Simulation summary

Sr$_3$Hg$_2$P$_4$ in C2/m, +1% (010) biaxial strain
functional: PBEsol
theoretical band gap: 0.00 eV

HfFeGe$_2$ in P4/nmm
functional: r2SCAN
germanium 4p occupation number per atom: 2.9
mean energy of the filled germanium 4p states measured from the Fermi level: -3.35 eV